Al_Ga–Al_Ga in GaInO4Zn (P2/m) (an ordered alloy) was studied in HSE06 hybrid DFT, where its Eb (EF at the VBM, positive = bound) equals -0.01 eV, its Eb (EF at midgap, positive = bound) equals -0.01 eV, its Eb (EF at the CBM, positive = bound) equals -0.01 eV and its Eb (neutral pair from neutral constituents, positive = bound) equals -0.01 eV.

Within HSE06 hybrid DFT, V_Zr–Nb_Zr in m-O2Zr (remark: the host may rearrange around Nb_Zr–v_Zr(0); the host may rearrange around v_Zr(0); v_Zr can rearrange into a lower defect) is found to have an Eb (neutral pair from neutral constituents, positive = bound) of 2.40 eV.

Lu_Hf–Ba_Hf in monoclinic HfO2 (P21/c) was studied in r2SCAN meta-GGA, where its Eb ((Ba_Hf–Lu_Hf)^{-3} formed from Ba_Hf^{-2} + Lu_Hf^{-1}, positive = bound) equals -0.31 eV.

Within r2SCAN meta-GGA, Al on Hf's site next to Mg on Hf's site in HfZrO4 (Pc) (an ordered alloy) (remark: the host may rearrange around Al_Hf–Mg_Hf(+1); a lower state of Al_Hf–Mg_Hf(+1) may be missing; the host may rearrange around Mg_Hf(+1); a lower state of Mg_Hf(+1) may be missing) is found to have an Eb ((Al_Hf–Mg_Hf)^{+1} formed from Al_Hf^{0} + Mg_Hf^{+1}, positive = bound) of 1.01 eV.

Within PBE0, Li on Ga's site next to Zn on Ga's site in β-Ga2O3 (C2/m) (remark: the host may rearrange around Li_Ga–Zn_Ga(+1)) is found to have an Eb ((Li_Ga–Zn_Ga)^{+1} formed from Li_Ga^{+1} + Zn_Ga^{0}, positive = bound) of 1.06 eV.

Ge_La–F_O in hexagonal La2O3 (P-3m1) was studied in HSE06 hybrid DFT, where its Eb ((F_O–Ge_La)^{+2} formed from F_O^{+1} + Ge_La^{+1}, positive = bound) equals 0.25 eV, its Eb ((F_O–Ge_La)^{0} formed from F_O^{+1} + Ge_La^{-1}, positive = bound) equals 0.38 eV and its Eb ((F_O–Ge_La)^{-4} formed from F_O^{-1} + Ge_La^{-3}, positive = bound) equals 1.70 eV.

Within PBE0, Ga_Zn–F_O in B4 OZn is found to have an Eb ((F_O–Ga_Zn)^{+2} formed from F_O^{+1} + Ga_Zn^{+1}, positive = bound) of -0.90 eV.